Computed values

[r2SCAN] BaAg2SiSeS3 (P1, no. 1) (remark: signs depend on the cell's orientation): Pockels coefficient (r31) = 1.40 pm/V, Pockels coefficient (r21) = 1.40 pm/V, Pockels coefficient (r13) = -1.08 pm/V, Pockels coefficient (r23) = 1.03 pm/V, Pockels coefficient (r51) = -0.96 pm/V, Pockels coefficient (r52) = 0.88 pm/V
[r²SCAN and r²SCAN+rVV10] BiAs2S4 (P1, no. 1) (remark: signs depend on the cell's orientation): Pockels coefficient (r22) = -12.3 pm/V, Pockels coefficient (r33) = -10.9 pm/V, Pockels coefficient (r42) = -9.82 pm/V, Pockels coefficient (r51) = -9.65 pm/V, Pockels coefficient (r11) = 8.43 pm/V, Pockels coefficient (r43) = 6.37 pm/V
[r2SCAN] strontium orthogermanate (Pna2_1, no. 33) (remark: signs depend on the cell's orientation): Pockels coefficient (r33) = 0.52 pm/V, Pockels coefficient (r13) = -0.42 pm/V, Pockels coefficient (r42) = -0.16 pm/V, Pockels coefficient (r23) = -0.13 pm/V, Pockels coefficient (r51) = 0.01 pm/V
[r2SCAN] InAs3O9 (Cc, no. 9) (remark: signs depend on the cell's orientation): Pockels coefficient (r23) = -1.46 pm/V, Pockels coefficient (r42) = -1.18 pm/V, Pockels coefficient (r33) = 1.00 pm/V, Pockels coefficient (r11) = -0.81 pm/V, Pockels coefficient (r13) = 0.55 pm/V, Pockels coefficient (r51) = 0.47 pm/V
[r²SCAN and r²SCAN+rVV10] cadmium sulfide (R3m, no. 160) (remark: signs depend on the cell's orientation): Pockels coefficient (r33) = -3.22 pm/V, Pockels coefficient (r13) = 1.67 pm/V, Pockels coefficient (r51) = 1.62 pm/V, Pockels coefficient (r22) = -0.86 pm/V
[r2SCAN] WO2(SeO3) (Cc) (remark: signs depend on the cell's orientation): Pockels coefficient (r33) = -31.7 pm/V, Pockels coefficient (r53) = 31.3 pm/V, Pockels coefficient (r11) = 20.1 pm/V, Pockels coefficient (r13) = -16.9 pm/V, Pockels coefficient (r23) = -15.2 pm/V, Pockels coefficient (r31) = 14.6 pm/V
[r2SCAN] CsB3O5 (P212121) (remark: signs depend on the cell's orientation): Pockels coefficient (r41) = 1.62 pm/V, Pockels coefficient (r63) = 1.61 pm/V, Pockels coefficient (r52) = 1.57 pm/V
[r2SCAN] ZnGa2Se3S (P1, no. 1) (remark: signs depend on the cell's orientation): Pockels coefficient (r13) = -0.29 pm/V, Pockels coefficient (r42) = 0.28 pm/V, Pockels coefficient (r22) = 0.27 pm/V, Pockels coefficient (r32) = 0.26 pm/V, Pockels coefficient (r31) = 0.18 pm/V, Pockels coefficient (r53) = 0.15 pm/V
[r2SCAN] La2O2(SeO3) (Pc, no. 7) (remark: signs depend on the cell's orientation): Pockels coefficient (r21) = 0.21 pm/V, Pockels coefficient (r23) = 0.14 pm/V, Pockels coefficient (r42) = 0.03 pm/V, Pockels coefficient (r62) = 0.01 pm/V
[r²SCAN and r²SCAN+rVV10] orthorhombic germanium disulfide (Fdd2, no. 43) (remark: signs depend on the cell's orientation): Pockels coefficient (r51) = -3.60 pm/V, Pockels coefficient (r13) = -2.43 pm/V, Pockels coefficient (r33) = -2.16 pm/V, Pockels coefficient (r42) = 2.00 pm/V, Pockels coefficient (r23) = 1.59 pm/V
[r2SCAN] Al2SiSe (I-42d, no. 122) (remark: signs depend on the cell's orientation): Pockels coefficient (r63) = 2.11 pm/V, Pockels coefficient (r41) = 1.77 pm/V
[r²SCAN and r²SCAN+rVV10] ZnInGaTe3S (P1, no. 1) (remark: signs depend on the cell's orientation): Pockels coefficient (r52) = -4.93 pm/V, Pockels coefficient (r41) = -4.93 pm/V, Pockels coefficient (r63) = -4.56 pm/V, Pockels coefficient (r22) = -1.04 pm/V, Pockels coefficient (r53) = -0.90 pm/V, Pockels coefficient (r21) = 0.85 pm/V